Al2Mn3MoC2 (P3m1); r2SCAN meta-GGA; cell volume V 94.32 Å³; number of atoms in the cell 8
AgIn (P6_3/mmc); r2SCAN-L; cell volume V (4 atoms) 93.69 Å³
ZnAg4Sr2Ge3 (P-4m2); HSE03; cell volume V 220.5 Å³; number of formula units Z 1
SrBaSi3O8 (P2_1/c); r2SCAN meta-GGA; cell volume V (Z = 4) 779.5 Å³
Sc5TeSe4 (Immm); r2SCAN meta-GGA; cell volume V 427.8 Å³; number of formula units Z 2
HfTaSi2 (P4/mmm); PET-OMat-S (machine-learned potential); cell volume V (Z = 1) 65.45 Å³
Al2NiRu (P4/mmm); PET-OMat-S (machine-learned potential); cell volume V (Z = 1) 51.46 Å³
Fe3Ca2Si4 (Cmcm); r2SCAN meta-GGA; cell volume V 591.1 Å³; number of atoms in the cell 36
WO5Te (P-1); r2SCAN+D4; cell volume V 192.5 Å³; number of atoms in the cell 14
NaCa2Ge3O9H (P-1); r2SCAN meta-GGA; cell volume V (32 atoms) 415.4 Å³
strontium disulfide (Immm); GGA-PBEsol; cell volume V (Z = 2) 153.8 Å³; volume per atom 25.63 Å³
Au3Ca5 (I4/mcm); r2SCAN meta-GGA; cell volume V (Z = 4) 888.0 Å³
Zn2PbSnSeTe3 (Pm); GGA-PBEsol; cell volume V 239.8 Å³; number of formula units Z 1
Y3InC (Pm-3m); DFT-LDA; cell volume V (Z = 1) 111.7 Å³
PtNiRh4La2B2 (I4/mmm); GGA-PBEsol; cell volume V (20 atoms) 299.6 Å³
MgBa2Cl6 (P-3m1); PET-MAD-S 1.6 (machine-learned potential); cell volume V 260.8 Å³; number of formula units Z 1; volume per atom 28.98 Å³
AlBN2 (R3m); GGA-PBEsol; cell volume V (hexagonal axes) 98.36 Å³; number of atoms in the cell 12
yttrium fluorosulfide (C2/m); HSE06 hybrid DFT; cell volume V 233.0 Å³; number of atoms in the cell 12
Pb4Mg2Se5Te (P3m1); r2SCAN meta-GGA; cell volume V 421.1 Å³; number of atoms in the cell 12
TiNi4In3 (I4/mmm); GGA-PBEsol; cell volume V 230.0 Å³; number of formula units Z 2; volume per atom 14.37 Å³
InSb2S4Cl (C2/m); rev-vdW-DF2; cell volume V 775.3 Å³; number of atoms in the cell 32
SnHfS4 (P-3m1); PBE+D3(BJ); cell volume V (6 atoms) 132.8 Å³
Co9NbTa2 (P-3m1); PET-MAD-S 1.6 (machine-learned potential); cell volume V 140.2 Å³; number of formula units Z 1
Fe5Sn (P4/mmm); GGA-PBEsol; cell volume V (6 atoms) 73.94 Å³; volume per atom 12.32 Å³
In2SeS (Pm); rev-vdW-DF2; cell volume V 455.6 Å³; number of formula units Z 4
BiAg2SbSe4 (P2/m); HSE06 hybrid DFT; cell volume V 195.3 Å³; number of atoms in the cell 8; volume per atom 24.41 Å³
HfSc2Mg (R-3m); r2SCAN meta-GGA; cell volume V (hexagonal axes) 284.5 Å³; number of atoms in the cell 12
double perovskite cesium silver indium bromide (Fm-3m); PBEsol+D3(BJ); cell volume V 1248 Å³; number of atoms in the cell 40
boron sulfide (R-3c); vdW-DF; cell volume V (hexagonal axes, Z = 6) 590.5 Å³
gold(I) cyanide (R3m); r2SCAN meta-GGA; cell volume V (hexagonal axes, 9 atoms) 176.5 Å³
CuNi2O4 (I41/amd); r2SCAN meta-GGA; cell volume V (Z = 4) 266.8 Å³
B12GeC2 (Cm); GGA-PBEsol; cell volume V (30 atoms) 240.5 Å³